Computed values

PBEsol, at 300 K with vibrations, on the crystal relaxed again in that run on YNi₂B₂C (space group I4/mmm, no. 139) finished: unit cell volume = 128.0 Å³, number of atoms in the cell = 12
DFT (r2SCAN) run on Cd2CuC10N4O8H14Cl4 (space group P-1) finished: unit cell volume (Z = 1) = 536.0 Å³